Crystal	Space group	Case	Method	Remark	Result
Co6BP	C2	-	r2SCAN	-	plasma frequency ωp 2.70 eV; r.m.s. Fermi speed 2.19 ×10⁵ m/s; electrical resistivity times electron MFP 21.0 ×10⁻¹⁶ Ω m²; lowest plasma frequency ωp 2.02 eV; largest principal plasma frequency 3.13 eV; ρλ product along the best axis 17.3 ×10⁻¹⁶ Ω m²
B7N6As	R3m	-	PBEsol	doubtful: the cell is unstable against strain in DFT	C11 699.2 GPa; C12 131.8 GPa; C13 4.87 GPa; C33 132.9 GPa; C44 -80.00 GPa
Sc3CoAl3Sn2	P-62m	-	r2SCAN	-	CIE 1976 lightness 75; color coordinate a* -1; CIELAB b* -1; C*ab 2
Ag2HgSnTe3S	Cm	La_{Hg}, at the defect's most favorable μ limit	r2SCAN+rVV10 with HSE06 band edges	-	formation energy with the Fermi level at midgap 1.99 eV
Gd3In	Pm-3m	-	r2SCAN	-	EFG tensor eigenvalue Vzz for Gd 5.71 ×10²¹ V/m²; η of the EFG at Gd 0.00; magnitude of the Gd quadrupole coupling constant 175 MHz; position of the highest-frequency peak in the gadolinium NQR spectrum 87.7 MHz; EFG tensor eigenvalue Vzz for In 0.00 ×10²¹ V/m²
MnGaGe	P4/nmm	-	r2SCAN	-	reflectance at 450 nm 51 %; reflectance at 550 nm 50 %; reflectance at 633 nm 52 %; reflectance at 650 nm 53 %
Ti2FeCoPt2Al2	P-4m2	-	r2SCAN	-	bulk modulus K 183 GPa
CrAg3Au12	P4/mmm	-	r2SCAN	-	magnetic polarization J 0.19 T; spin polarization at EF 0.0 %
MgZrF6	R-3	-	r2SCAN	-	hole self-trapping energy 1.92 eV; depth of the in-gap state of the self-trapped hole 4.65 eV
CrPSe	P2_13	-	r2SCAN+SOC	-	spin magnetization 0.65 T
Cs3Ac3ThSe8	R-3m	at 600 K	r2SCAN+rVV10	-	κ_lat (a axis) 0.75 W m-1 K-1; κL along b 0.75 W m-1 K-1; c-axis phonon thermal conductivity kph 0.45 W m-1 K-1
Ba4GeAs4	P4_2/nmc	-	r2SCAN+rVV10	-	elastic stiffness C11 64.3 GPa; elastic stiffness C12 36.3 GPa; elastic stiffness C13 20.1 GPa; elastic stiffness C33 78.2 GPa; elastic stiffness C44 16.5 GPa; elastic stiffness C66 34.3 GPa
Ag2ZnIn	R3m	-	r2SCAN	-	electron-phonon resistivity at 300 K 9.1 micro-ohm cm
BaNi2Sn2	C2/m	-	r2SCAN	-	bulk resistivity times mean free path along the axis where the product is largest 22.1 ×10⁻¹⁶ Ω m²
CeU2S5	Pna2_1	-	r2SCAN	-	mean Bader effective charge QB of Ce 1.87 e; mean Bader effective charge QB of U 2.04 e; mean Bader effective charge QB of S -1.19 e
Y2Co2Ge3	Cmcm	-	r2SCAN	-	number of 4p electrons per germanium atom in filled states 3.0; germanium 4p band centre (filled states only, Fermi level at zero) -3.34 eV
SrCuTeF	P4/nmm	Vac_{Te}, at the defect's most favorable μ limit	r2SCAN with HSE06 band edges	further charges may be stable	E_form at the VBM (q = +2) 1.76 eV; E_form at the VBM (q = +1) 2.85 eV; E_form at the VBM (q = 0) 2.45 eV; E_form at the VBM (q = -1) 4.27 eV; E_form at the VBM (q = -2) 6.24 eV
NASICON-type AgZr2(PO4)3	-	-	r2SCAN	-	root-mean-square displacement of Ag along one axis at 0 K 0.080 angstrom; root-mean-square displacement of Zr along one axis at 0 K 0.034 angstrom; root-mean-square displacement of P along one axis at 0 K 0.041 angstrom; root-mean-square displacement of O along one axis at 0 K 0.064 angstrom
SrYAuSe3	P2_1/m	-	r2SCAN+SOC	The undoped crystal's own electrons and holes change the coefficient by 10 μV/K or more up to 10¹⁹ per cm³ at 600 K and up to 10¹⁹ at 900 K, and the second set's often at heavier doping and lower temperature too. Those values, of which some even have their sign reversed, hang on the gap, and on giving electrons and holes the same relaxation time. r2SCAN usually makes a gap too narrow. HSE06 gives these bands a gap of 0.91 eV	σ/τ (no doping, third principal direction, T = 300 K) 0.00015 ×10¹⁸ per Ω m s; σ/τ (no doping, third principal direction, T = 600 K) 0.011 ×10¹⁸ per Ω m s; σ/τ (no doping, third principal direction, T = 900 K) 0.047 ×10¹⁸ per Ω m s
Bi2IrSe4Cl	C2/m	-	r2SCAN+rVV10	-	electron m* at 6° relative to the a–b plane normal 0.19 mₑ; electron effective mass along b 0.41 mₑ; conduction-band effective mass at 6° from the a axis 0.43 mₑ
PrMg5	P6/mmm	P_{i}	r2SCAN	4f moments left out	binding energy of a single interstitial P atom 1.67 eV; lattice volume expansion due to a single phosphorus interstitial 13.7 Å^3; net cell magnetic moment change ΔM for one added P atom 0.00 μB
a-Al0.93Hf0.07O1.535	-	-	r2SCAN+rVV10	a learned potential made the glass; this method failed its lab check; its conductivities tend to be low	Allen-Feldman thermal conductivity at 100 K 0.489 W m-1 K-1; Allen-Feldman thermal conductivity at 150 K 0.797 W m-1 K-1; Allen-Feldman thermal conductivity at 200 K 1.04 W m-1 K-1; Allen-Feldman thermal conductivity at 250 K 1.22 W m-1 K-1; Allen-Feldman thermal conductivity at 400 K 1.54 W m-1 K-1; Allen-Feldman thermal conductivity at 500 K 1.64 W m-1 K-1
Ba6Pd2AgAu	R3	-	r2SCAN	-	bulk modulus K 21 GPa
junction between In0.375Al0.625As0.8125P0.1875 and In0.6875Ga0.3125P, coherently strained to (001)-oriented InP	-	-	HSE06+SOC	-	conduction band offset ΔEc (positive if lower in In0.375Al0.625As0.8125P0.1875) -0.391 eV; valence band offset ΔEv (positive if lower in In0.6875Ga0.3125P) -0.00322 eV; computed bandgap of In0.375Al0.625As0.8125P0.1875 1.72 eV; computed bandgap of In0.6875Ga0.3125P 1.33 eV